Computed values

[r²SCAN] Lu2MoO5 [C2/m]: formation enthalpy = -3.18 eV per atom
[AM05] Hf3NiRh2 [P4/mmm] (remark: doubtful: it includes the strain energy of another functional's geometry): formation enthalpy = -0.69 eV per atom